Cu4Hg2Zn (R-3) / DFT (r2SCAN) / unit cell volume (hexagonal axes): 1850 Å³ / number of formula units Z: 18
Ge3N4 (germanium(IV) nitride) (I-43d) / DFT (r2SCAN) / unit cell volume: 315.2 Å³ / number of atoms in the cell: 28
In3C (Pmma) / DFT (r2SCAN) / unit cell volume: 724.8 Å³ / number of formula units Z: 8
AsPO4 (Cmcm) / hybrid DFT (HSE06) / conventional cell volume: 332.2 Å³ / number of atoms in the cell: 24